DFT results

NaAgO [I4/mmm] (at T = 300 K) was studied in DFT (r2SCAN), where its intragranular κ_lat along the a axis (grain size 100 nm) equals 3.1 W/(m·K), its intragrain lattice thermal conductivity along b for a grain size of 100 nm equals 3.1 W/(m·K) and its c-axis lattice thermal conductivity of a single 100 nm grain equals 4.1 W/(m·K).

Within r²SCAN+U, Cu₂CoMn₃(PO₄)₆ [P1] is found to have a stiffness matrix element C44 of 63.5 GPa, a stiffness matrix element C55 of 55.3 GPa, a stiffness matrix element C66 of 51.3 GPa, a stiffness matrix element C14 of 2.0 GPa, a stiffness matrix element C15 of 15.0 GPa and a stiffness matrix element C16 of -5.4 GPa.

Within DFT-PBEsol, Be₂SbN₃ [Cmc2₁] is found to have a formation energy from the elements of -0.49 eV/atom.

Within r²SCAN+rVV10, Y₈CTe₃Se₃ [R3̄m] is found to have a reflectance at 450 nm of 24 %, a reflectance at 550 nm of 35 %, a reflectance at 633 nm of 44 % and a reflectance at 650 nm of 46 %.

TiTaS₄ [C2/m] was studied in r²SCAN+rVV10, where its reflectance dip wavelength equals 390 nm and its R_min at the reflectivity dip equals 20 %.

Sc₂HfCo₃ [P4/mmm] was studied in r²SCAN with spin–orbit coupling, where its Sc orbital moment for magnetization along the c axis equals -0.005 μ_B.

CsRbCa2As2 [P4mm] was studied in MACE-MPA-0 (machine-learned potential), where its V/N equals 35.7 Å³ per atom.

Within revPBE+D3, Cs₂Ag₂TiS₄ [P4₂/mcm] is found to have a formation energy from the elements of -0.97 eV/atom.

N-type carriers in YbIn₂Se₄ [Cccm] was studied in r²SCAN with spin–orbit coupling (remark: The undoped crystal's own electrons and holes change the coefficient by 10 μV/K or more up to 10²⁰ per cm³ at 300 K, up to 10²¹ at 600 K and up to 10²¹ at 900 K, and the second set's often at heavier doping and lower temperature too. Those values hang on the overlap, and on giving electrons and holes the same relaxation time. r2SCAN can close a real gap. HSE06 gives these bands a gap of 0.88 eV), where its Seebeck coefficient at room temperature and a carrier concentration of 1e+18 cm⁻³ equals -98 μV K⁻¹, its Seebeck coefficient at room temperature and a carrier concentration of 1e+19 cm⁻³ equals -98 μV K⁻¹, its Seebeck coefficient at room temperature and a carrier concentration of 1e+20 cm⁻³ equals -95 μV K⁻¹ and its Seebeck coefficient at room temperature and a carrier concentration of 1e+21 cm⁻³ equals -53 μV K⁻¹.

FeNi₃(101̄1) surface [P6₃/mmc] (terminated by 2 Ni over FeNi) was studied in DFT (r2SCAN), where its E_vac − EF equals 4.46 eV.

Within DFT (r2SCAN), MgCdO₂ [Cm] (at T = 300 K) is found to have a lattice thermal conductivity of 15 W/(m·K), an isotopically pure κph of 15 W/(m·K), a lattice thermal conductivity of a polycrystal with 100 nm grains of 8.5 W/(m·K), a lattice thermal diffusivity (D_lat) of 6.3 mm²/s, a constant-volume volumetric heat capacity ρc_v of 2.36 MJ/(m³ K) and an anharmonic phonon linewidth as a percentage of phonon frequency (weighted by heat capacity) of 0.96.

Within DFT (r2SCAN), V₅Ga₂C₃ [R3̄m] is found to have an intraband plasma frequency of 3.50 eV, an rms electron group velocity at EF of 3.24 ×10⁵ m/s, a ρ0λ product of 14.7 ×10⁻¹⁶ Ω m², a lowest free-carrier plasma energy of 1.40 eV, a maximum plasma frequency of 4.17 eV and an electrical resistivity times electron mean free path (ρ·λ) for transport along the best axis of 10.6 ×10⁻¹⁶ Ω m².

Ga₂Al₂NP₃ [Cm] was studied in r²SCAN+SOC, where its formation energy from the elements equals -0.63 eV/atom.

Li₂SrSe₂ [P3̄m1] was studied in PET-OMat-S (machine-learned potential), where its compression modulus equals 37 GPa.

F-43m CdTe(110) on P-4m2 HgCdTe2(112) [zincblende (110)], fit 3 was studied in r²SCAN+rVV10, where its work of separation equals 0.68 J/m2, its min. cross-interface atomic distance equals 2.82 Å and its interface dipole equals 0.06 eV.

Within DFT (r2SCAN), the (110) surface of Zn2OS [I-42d] is found to have a specific surface energy of 0.70 J/m2.

Ag₃Bi₄S₈ [C2/m] was studied in DFT (r2SCAN), where its V/N equals 23.3 Å³ per atom.

Sc₈CP₃Te₄ [R3̄m] was studied in DFT (r2SCAN), where its interband imaginary permittivity ε″ at 0.5 eV equals 6.2, its interband imaginary permittivity ε″ at 0.75 eV equals 2.6, its interband imaginary permittivity ε″ at 1 eV equals 4.3, its interband imaginary permittivity ε″ at 1.25 eV equals 6.2, its interband imaginary permittivity ε″ at 1.5 eV equals 7.6 and its interband imaginary permittivity ε″ at 2 eV equals 8.8.

Within r²SCAN+rVV10, P-421m BaTe3(100) on F-43m GaAs(110), fit 4 is found to have a work of separation of 0.383 J/m2, a smallest cross-interface atomic separation of 2.55 Å and an interface dipole of -0.101 eV.

GaAlP₂(112) surface [P4̄m2] (terminated by GaAlP₂ over GaAlP₂) was studied in DFT (r2SCAN), where its specific surface energy equals 0.98 J/m2.

Sn3W(PO4)6 [R3] was studied in DFT (r2SCAN), where its static relative permittivity equals 7.6.

IrCoCuAl₃ [P4mm] was studied in DFT-PBEsol, where its net magnetic moment μ equals 0.05 μ_B/atom.

Within hybrid DFT (HSE06), Pb2Cr3As2O2 [I-4m2] is found to have a V/N of 17.4 Å³ per atom.

Within DFT (r2SCAN), Sc₂Ru₅GeB₂ [P4/mbm] is found to have a V/N of 13.0 Å³ per atom.